Compound	Symmetry	Case	Functional	Electronic specific heat coefficient [mJ/(mol K²)]
Cu2AuGaSe2S2	P-42m, tetragonal	periodic 2/2 multilayer	PBEsol+DMFT	11.096
MoSi	Pnma	-	PBEsol+DMFT	1.254